## AuCd-type MoIr
PBE results
cell volume V (Z = 2): 59.91 Å³